Calculated properties

Crystal & Space group & Case & Method & Remark & Result \\
\hline
bismuth cadmium zirconium oxide Bi2CdZrO6 & R3 & - & r2SCAN shifted to the HSE06 gap with spin–orbit coupling & - & zero-frequency electronic refractive index 2.32; ε_∞ 5.36; real part of the complex refractive index at 589 nm 2.42; optical birefringence (λ → ∞) 0.086; birefringence (λ = 589 nm) 0.112; Abbe number 16 \\
strontium calcium mercury arsenide SrCaHgAs2 & Cmc21 & - & r2SCAN+rVV10 & - & average electron effective mass 0.13 mₑ \\
Sr3CaS2O2 & Cmmm & - & MS-PBEl & - & orientationally averaged effective hole mass (harmonic average) 1.023 mₑ \\
lanthanum iridium oxide La4Ir6O19 & I23 & - & DFT-r2SCAN & - & formation energy from the elements -1.90 eV/atom \\
ordered GaTe0.5S0.5 & P63mc & +1.6% isotropic strain within the (0001) plane & MACE-MPA-0+D3(BJ) (machine-learned potential) & without LO-TO splitting & highest-frequency Γ mode without LO–TO splitting 279 1/cm \\
Ba2Pd6InBi & C2/m & - & DFT-r2SCAN & - & average Bader volume per Ba atom 28.0 Å³; average Bader volume per Pd atom 23.2 Å³; average Bader volume per In atom 21.6 Å³; average Bader volume per Bi atom 28.4 Å³ \\
potassium lithium niobium oxide KLi4NbO5 & P-1 & - & r2SCAN with HSE06 band edges & - & p-type doping limit above the VBM 0.94 eV; n-type doping limit below the CBM 1.16 eV \\
AgC6F5 & Cmcm & - & r2SCAN+rVV10 and r2SCAN & - & strongest IR peak position 1440 1/cm; integrated molar absorption coefficient of the strongest IR band 974 km/mol; ΣI_IR 2815 km/mol; highest polar LO phonon frequency 1642 1/cm \\
lanthanum palladium copper germanide La2PdCuGe2 & P-6m2 & - & rev-vdW-DF2 & doubtful: the pseudopotential, basis or grid may have caused an error & min. optical phonon freq. at Γ (imag. as negative) -78.93 1/cm \\
K4Br3Cl & Cmmm & - & r2SCAN+rVV10 & - & computed energy gap 5.11 eV \\
barium iridium gold nitride Ba2IrAuN & P4/mmm & - & r2SCAN+rVV10 & - & color coordinate L* 72; a* value -3; b* value 7; chroma C* 7 \\
gallium tungsten molybdenum oxide GaWMoO6 & Pc & - & r2SCAN+U and HSE06 & - & ε_∞ 6.15; phonon contribution to the static permittivity 19.8; index of refraction 2.48; optical anisotropy Δn 0.128; electronic zero-frequency reflectivity R(0) 0.181; electronic contribution to the polarizability 14.9 Å³ per formula unit \\
thallium barium tin telluride Tl2BaSnTe4 & I-42m & - & r2SCAN+rVV10 & - & average electron effective mass 0.73 mₑ \\
I-42d AgInSe2 (103)/I-42d CuInTe2 (103) interface & - & - & r2SCAN+rVV10 & - & W_sep 1.27 J/m²; shortest interfacial contact distance 2.42 Å; interface dipole potential 0.651 eV \\
Ni-Pt compound NiPt3 & P63/mmc & (10-10) slab, 2 Pt termination above NiPt & DFT-r2SCAN & - & magnetic moment within the atomic spheres of the uppermost Ni atoms 1.15 μ_B \\
Ti-Mo-Pd compound Ti3MoPd2 & Cmmm & - & DFT-r2SCAN & - & 44 component of the elastic stiffness tensor in Voigt notation 60.5 GPa; 55 component of the elastic stiffness tensor in Voigt notation 58.5 GPa; 66 component of the elastic stiffness tensor in Voigt notation 70.9 GPa \\